We ran DFT-r2SCAN on tetragonal KGaSe₂ [I4̄2d, tetragonal] and found that its unit cell volume is 461.9 Å³, its number of atoms in the cell is 16 and its volume per atom is 28.87 Å³.
When monoclinic Mn₂SeTe [P2/m, monoclinic] is calculated with DFT-PBE, the unit cell volume is 87.63 Å³, the number of formula units Z is 1 and the volume per atom is 21.91 Å³.
We ran DFT-r2SCAN on hexagonal Y₃PdNiCuSi₃ [P6̄, hexagonal] and found that its unit cell volume (Z = 1) is 158.9 Å³.
We ran SOGGA11 on 9R-BaRuO3 [R-3m] and found that its unit cell volume (hexagonal axes, Z = 9) is 647.5 Å³.
We ran DFT-PBEsol on cubic CaPtGe [P2₁3, cubic] and found that its unit cell volume (Z = 4) is 265.2 Å³ and its volume per atom is 22.10 Å³.
We ran DFT-PBEsol on Sn3SiSeO7 [C2] and found that its unit cell volume is 335.4 Å³ and its number of atoms in the cell is 24.
When monoclinic ScGa₂Al₃N₆ [Cm, monoclinic] is calculated with DFT-PBE, the unit cell volume is 279.2 Å³ and the number of formula units Z is 2.
When cubic perovskite BaNbO₃ is calculated with OFR2, the unit cell volume is 67.86 Å³ and the number of atoms in the cell is 5.